- Ba₅ZnIn₄ (space group P4/mmm): DFT (r2SCAN) interband ε2 at 0.5 eV 40, interband ε2 at 0.75 eV 32, interband ε2 at 1 eV 21, interband ε2 at 1.25 eV 17, interband ε2 at 1.5 eV 21, interband ε2 at 2 eV 14
- α-quartz-type BeF₂: r2SCAN+U formation energy per atom -3.52 eV atom⁻¹ [expt.: formation enthalpy = -1026.8 kJ/mol (quartz type, 298 K)]
- non-crystalline Te-Ge (23 at.% Ge, balance Te): r2SCAN+rVV10 (remark: a learned potential made the glass; this method failed its lab check; its conductivities tend to be low) AF thermal conductivity at 300 K 0.125 W m⁻¹ K⁻¹, thermal diffusivity D at T = 300 K 0.109 mm²/s
- ZrRuCoGa (space group F-43m): DFT (PBEsol) atomic volume 14.3 Å3/atom
- Y₂PtAl₃ (space group P6₃/mmc): DFT (r2SCAN) unscreened Drude plasma frequency ħω_p 3.52 eV, minimum unscreened plasma energy over polarizations 2.84 eV, energy of the lowest-lying plasmon 15.38 eV, solar-weighted absorptance of an optically thick sample 46 %, T_lum (film thickness 10 nm) 23 %, width of the hyperbolic frequency range 0.00 eV
- Nb₁₄WGe (space group Cmmm): DFT (r2SCAN) interband ε2 at 3 eV 19, interband ε2 at 5 eV 17
- MgNb2O6 (space group P21/c), at 300 K: DFT (r2SCAN) upper cut-off frequency enclosing 50% of the integrated spectral thermal conductivity κ(ω) 71 1/cm, upper cut-off frequency enclosing 90% of the integrated spectral thermal conductivity κ(ω) 234 1/cm
- Im-3m Fe(110)/F-43m ZnTe(110) Schottky contact: r2SCAN+rVV10 with HSE06 band edges (remark: this method failed a lab check: a barrier's change between two metals on one substrate) n-SBH 0.821 eV, p-SBH 1.21 eV
- Ia-3 Sc₂O₃(100)/Pca2₁ ZrO₂(100) interface: r2SCAN+rVV10 with HSE06 band edges VBO (Sc₂O₃ − ZrO₂) 0.34 eV, CBO (Sc₂O₃ − ZrO₂) 0.53 eV
- K₃Ce₂YSe₆ (space group C2/m): r2SCAN+rVV10 energy above the convex hull 4 meV/atom, cohesion energy 4.70 eV atom⁻¹, theoretical density 4.39 g/cm3
- LaRhIn₂ (space group Cmcm): DFT (r2SCAN) interband ε2 at 0.5 eV 42, interband ε2 at 0.75 eV 32, interband ε2 at 1 eV 19, interband ε2 at 1.25 eV 17, interband ε2 at 1.5 eV 17, interband ε2 at 2 eV 22
- In₃CrO₆ (space group P2₁/c): r2SCAN+U Néel point 2.5 K, magnetic transition temperature from mean-field theory (MFT) 3.3 K, asymptotic Curie temperature -2.8 K, energy width of the spin-wave spectrum 0.59 meV, maximum spin wave speed c_max 0.38 km s⁻¹, lowest magnon propagation speed 0.22 km s⁻¹
- PbTiO₄ (space group C2/c): r2SCAN+rVV10 formation energy per atom -2.14 eV atom⁻¹
- Cs₂RuI₂F₄ (space group C2/m): r2SCAN+rVV10 energy above the convex hull 56 meV/atom, cohesion energy 3.64 eV atom⁻¹, theoretical density 4.66 g/cm3, energy of formation including the spin-orbit interaction -2.008 eV atom⁻¹
- Ti3MoPb2 (space group Cmmm): DFT (PBEsol) atomic volume 18.1 Å3/atom
- La₃Sc₂S₇ (space group C2/m): DFT (r2SCAN) Vzz(Sc) -2.55 ×10²¹ V/m², Sc quadrupolar asymmetry parameter ηQ 0.06, Sc NQCC (absolute value) 13.6 MHz, max. NQR freq. (Sc) 2.90 MHz